| compound | symmetry | theory | optical dielectric constant | index of refraction (n) | birefringence Δn | R (below E_g) | α_el [Å³ per formula unit] |
|---|---|---|---|---|---|---|---|
| Mg7SiN6 | Ibam, No. 72 | HSE | 4.70 | 2.17 | 0.025 | 0.136 | 20.9 |